Simulation summary

| formula | space group | theory | remark | bulk modulus in HSE06 [GPa] | shear modulus in HSE06 [GPa] | Young's modulus in HSE06 [GPa] |
|---|---|---|---|---|---|---|
| CaCdZn2Te4 | I-42m | HSE06 | - | 38 | 12 | 32.2 |
| HfSe2S | P21/m | HSE06+D3 | relaxed again to a volume 9% smaller than its try's | 50 | 32 | 79 |